DFT results

According to r2SCAN, Y3InC2 in Cmcm has a unit cell volume of 525.6 Å³ and a number of atoms in the cell of 24.

According to PET-OMat-S (machine-learned potential), Cd₃Se₂Te in I4/mmm, #139 has a volume of the unit cell of 306.4 Å³ and a number of formula units Z of 2.

According to PBEsol, WHg₃N₄ in I4̄2m, #121 has a unit cell volume (16 atoms) of 253.5 Å³.

According to r2SCAN, Bi₂CuLa in P4/nmm, #129 has a volume of the conventional unit cell (8 atoms) of 215.0 Å³.

According to r2SCAN, PtNiMo in Imm2, #44 has a unit cell volume (6 atoms) of 82.02 Å³ and a volume per atom of 13.67 Å³.

According to r2SCAN, BeMg₉ in Pmmn, #59 has a volume of the unit cell of 418.6 Å³ and a number of atoms in the cell of 20.

At the HSE06 level, Lu₄Ba₃O₉ in R3, #146 shows a cell volume (hexagonal axes, Z = 3) of 779.0 Å³.

At the PBEsol level, Pd₃Na₂O₄ in Immm, #71 shows a unit cell volume of 218.4 Å³, a number of atoms in the cell of 18 and a volume per atom of 12.13 Å³.

At the r2SCAN+U level, dicopper oxide in Cmce, #64 shows a conventional cell volume of 599.0 Å³ and a number of formula units Z of 16.

According to PET-OMat-S (machine-learned potential), NiPt₄Co₂Fe in P2/m, #10 has a cell volume V of 106.1 Å³ and a number of atoms in the cell of 8.

At the rev-vdW-DF2 level, Ga3AlSe2S2 in Cm shows a cell volume V of 373.1 Å³ and a number of atoms in the cell of 16.

At the r2SCAN level, Ga₂RuSc in P2₁/m, #11 shows a cell volume (Z = 2) of 131.0 Å³.

At the PBEsol level, WHfN₂ in P6̄m2, #187 shows a conventional cell volume of 86.50 Å³ and a number of formula units Z of 2.

According to GFN1-xTB (tight binding), GaIn₂AlP₄ in Pm, #6 has a unit cell volume of 190.7 Å³, a number of formula units Z of 1 and a volume per atom of 23.84 Å³.

At the r2SCAN+D4 level, arsenic(III) selenide in C2/m, #12 shows a volume of the unit cell of 991.6 Å³, a number of atoms in the cell of 40 and a volume per atom of 24.79 Å³.

At the r2SCAN0 level, HgCa₁₆Ba₇Br₄₈ in P31m, #157 shows a conventional cell volume (Z = 1) of 2640 Å³.

According to M06-SX, Ac2SeTeCl2 in P-3m1 has a unit cell volume (6 atoms) of 180.7 Å³ and a volume per atom of 30.11 Å³.

According to r2SCAN+rVV10, La₄Se₂I₃ in P3̄m1, #164 has a volume of the conventional unit cell (9 atoms) of 303.0 Å³.

According to r2SCAN, Ag₃LiGe₂O₆ in P6₃/mcm, #193 has a unit cell volume of 275.8 Å³, a number of atoms in the cell of 24 and a volume per atom of 11.49 Å³.

According to r2SCAN+rVV10, V₂BeO₆ in C2, #5 has a unit cell volume of 202.9 Å³ and a number of atoms in the cell of 18.

At the r2SCAN level, PtPdTi₆ in Pm3̄, #200 shows a unit cell volume of 127.8 Å³, a number of formula units Z of 1 and a volume per atom of 15.97 Å³.

At the r2SCAN+rVV10 level, RuBiO₄ in C2/c, #15 shows a unit cell volume of 291.8 Å³ and a number of formula units Z of 4.

According to PET-MAD-S 1.6+D3(BJ) (machine-learned potential), hafnium(IV) selenide in Pnma, #62 has a volume of the conventional unit cell of 243.7 Å³ and a number of formula units Z of 4.

According to r2SCAN, Sn₅Ga₃Co₈Ta₈Li₃ in R3m, #160 has a volume of the conventional unit cell (hexagonal axes, 81 atoms) of 1235 Å³ and a volume per atom of 15.25 Å³.

According to RPBE, Al₂BAs₃ in I4̄m2, #119 has a conventional cell volume (Z = 2) of 247.4 Å³ and a volume per atom of 20.62 Å³.

At the PBEsol level, ordered Mg₀.₅Zn₀.₅O in P4/mmm, #123 shows a cell volume V of 38.17 Å³, a number of atoms in the cell of 4 and a volume per atom of 9.542 Å³.

At the PET-OMat-S (machine-learned potential) level, rhombohedral BaTiO3 in R3m shows a volume of the unit cell (hexagonal axes, 15 atoms) of 203.5 Å³.

According to HSE12, La4CoBi2 in P21/m has a unit-cell volume of 448.9 Å³ and a number of atoms in the cell of 14.

According to r2SCAN, SnHf₂ in I4/mcm, #140 has a volume of the conventional unit cell (Z = 4) of 265.0 Å³ and a volume per atom of 22.08 Å³.

According to PBEsol, TlSbF4 in C2 has a volume of the conventional unit cell (12 atoms) of 230.4 Å³.

According to r2SCAN, MgCu4Sn in F-43m has a volume of the conventional unit cell (Z = 4) of 341.5 Å³.

At the LDA level, ScMg in R3̄m, #166 shows a unit cell volume (hexagonal axes) of 130.0 Å³ and a number of formula units Z of 3.